Simulation summary

Ca2Co3Zn (R-3m, no. 166) by r2SCAN meta-GGA (remark: another spin order may be lower) -> magnetic moment 3.48 μB per formula unit
Ge6Mn4Ta3V3 (P-62m, no. 189) by DFT (PBE) (remark: another spin order may be lower) -> total magnetic moment per formula unit 9.09 μB
BPd2Sc (P6_222, no. 180) by r2SCAN meta-GGA -> net moment per formula unit 0.00 μB
Cs3Bi2V3O12 (C2/c) by r2SCAN meta-GGA -> magnetic moment per formula unit 0.00 μB
Sc5Ti3N8 (R-3m) by r2SCAN meta-GGA -> magnetic moment 0.00 μB/formula unit
BiI2LuO2 (P4mm, no. 99) by r2SCAN+rVV10 -> total magnetic moment 0.00 μB per formula unit
2H-barium nickelate by r2SCAN meta-GGA -> total magnetic moment 0.00 μB per formula unit
CuMn4NiSe8 (F-43m, no. 216) by r2SCAN meta-GGA -> total magnetic moment per formula unit 13.01 μB
chromium(II) chloride (Cmc2_1, no. 36) by HSE06+D3 (remark: not the ground state) -> total magnetic moment per formula unit 4.00 μB
GaSnZr (Cmmm, no. 65) by r2SCAN meta-GGA -> net moment per formula unit 0.00 μB
F8PbV2 (I4/mmm, no. 139) by r2SCAN meta-GGA (remark: another spin order may be lower) -> total magnetic moment per formula unit 3.99 μB
KFePtO4 (P-1) by r2SCAN+U -> net magnetic moment 0.00 μB/formula unit
Mn2FeCo (Pmmm) by DFT (PBE) (remark: another spin order may be lower) -> net magnetic moment 6.52 μB per formula unit
YB3O6 (P-6c2) by r2SCAN meta-GGA -> total magnetic moment per formula unit 0.00 μB
CaAlOsO5 (C2/c) by r2SCAN+rVV10 -> magnetic moment per formula unit 0.00 μB
F4H2Ni3O2 (Pmn2_1, no. 31) by r2SCAN+U -> magnetic moment 0.00 μB per formula unit